Simulation summary

r2SCAN+rVV10 gives monoclinic Cu<sub>2</sub>CdGeSe<sub>3</sub>S in Cm, no. 8 a ρ of 5.51 g/cm3, a formation energy ΔE<sub>cp</sub> relative to the most competing phases of 8 meV per atom and a cohesive energy per atom of 3.53 eV/atom.

HSE predicts that Mg2Zn6Se3STe4 in Fmm2 has a ρ of 4.798 g/cm3, an average nearest-neighbour interatomic distance of 2.532 Å, a lattice parameter a of 8.407 Å, a length of lattice vector b of 8.443 Å, a cell length c of 23.80 Å and an average bond length from Se to its 4 closest atoms of 2.533 Å.

r²SCAN predicts that tetragonal CrFe<sub>3</sub>Ir<sub>4</sub> in I4/mmm, no. 139 (remark: doubtful: it includes the strain energy of another functional's geometry) has a heat of formation of -0.1 eV/atom.

HSE gives orthorhombic PbCN<sub>2</sub> in Pnma, no. 62 a calculated lowest direct bandgap of 2.87 eV, a calculated E<sub>gap</sub> with SO coupling of 2.37 eV and a calculated SOC-corrected minimum direct gap of 2.71 eV.